{"compound": "ZrPtSi", "space_group": "Pnma", "method": "PET-OMAD-S (machine-learned potential)", "lowest optical phonon frequency at Γ (imaginary shown as negative) [cm-1]": 83.08, "direction-averaged CLTE at 300 K [×10⁻⁶ K⁻¹]": 8.615, "Grüneisen parameter at 300 K": 1.966, "heat capacity Cp at 300 K [J/(mol K)]": 68.94, "third-law entropy at 298.15 K [J/(mol K)]": 89.46}
{"compound": "chalcopyrite ZnSnAs2", "method": "PBEsol", "lowest optical phonon frequency at Γ (imaginary shown as negative) [cm-1]": 58.50, "direction-averaged CLTE at 300 K [×10⁻⁶ K⁻¹]": 5.609, "Grüneisen parameter at 300 K": 0.659, "heat capacity Cp at 300 K [J/(mol K)]": 94.80, "third-law entropy at 298.15 K [J/(mol K)]": 147.40, "experimental value": "heat capacity 96.4 J/(mol K), standard entropy 163.7 J/(mol K)"}
{"compound": "SnSi7", "space_group": "P-4m2", "method": "PET-OMAD-S (machine-learned potential)", "lowest optical phonon frequency at Γ (imaginary shown as negative) [cm-1]": 65.57, "direction-averaged CLTE at 300 K [×10⁻⁶ K⁻¹]": 1.892, "Grüneisen parameter at 300 K": 0.280, "heat capacity Cp at 300 K [J/(mol K)]": 166.48, "third-law entropy at 298.15 K [J/(mol K)]": 186.56}
{"compound": "RuB2", "space_group": "Fddd", "method": "PBEsol", "lowest optical phonon frequency at Γ (imaginary shown as negative) [cm-1]": 272.5, "direction-averaged CLTE at 300 K [×10⁻⁶ K⁻¹]": 4.558, "Grüneisen parameter at 300 K": 1.285, "heat capacity Cp at 300 K [J/(mol K)]": 52.14, "third-law entropy at 298.15 K [J/(mol K)]": 39.42}